DFT results

formula  symmetry  method  result
Mg-Zn compound Mg2Zn5  Ibam, no. 72  r²SCAN  conventional cell volume 452.5 Å³; number of formula units Z 4; volume per atom 16.16 Å³
Cs2ThCl4Br2  C2/m  GGA-PBEsol  conventional cell volume 623.7 Å³; number of formula units Z 2
Pr-Ir-Pt compound PrIrPt  Imma, no. 74  MS-PBEl  conventional cell volume 222.0 Å³; number of formula units Z 4
InS (indium monosulfide)  P-3m1, no. 164  HSE06+D3  conventional cell volume 101.0 Å³; number of atoms in the cell 4; volume per atom 25.26 Å³
sodium palladium iodide Na6PdI8  Fm-3m, no. 225  r²SCAN  conventional cell volume (60 atoms) 2092 Å³; volume per atom 34.87 Å³
Sc3Cu2Li  P4/mmm  DFT-LDA  conventional cell volume 103.2 Å³; number of formula units Z 1
Al4BP5  I-4m2  SCAN+rVV10  conventional cell volume 369.8 Å³; number of formula units Z 2; volume per atom 18.49 Å³
silver mercury gallium selenide AgHg2GaSe4  I-42m, no. 121  SevenNet-l3i5 (machine-learned potential)  conventional cell volume 453.8 Å³; number of formula units Z 2
Ga3NAs2  P3m1, no. 156  GGA-PBEsol  conventional cell volume (Z = 2) 225.1 Å³
hafnium titanium nitride HfTiN2  P-6m2, no. 187  PET-MAD-S 1.6 (machine-learned potential)  conventional cell volume (4 atoms) 42.06 Å³
Ir-Ni compound Ir3Ni2  R-3m, no. 166  r²SCAN  conventional cell volume (hexagonal axes) 195.7 Å³; number of formula units Z 3; volume per atom 13.05 Å³
MgZnC2N4  R-3m  mBEEF  conventional cell volume (hexagonal axes) 262.0 Å³; number of formula units Z 3; volume per atom 10.92 Å³